## Tl3SbTe3 (space group R3m)
PET-MAD-S 1.6 (machine-learned potential) results
cell volume V (hexagonal axes, 21 atoms): 782.6 Å³
volume per atom: 37.26 Å³

## Fe2GaB2 (space group Cmmm)
HSE06 results
volume of the conventional unit cell: 92.20 Å³
number of formula units Z: 2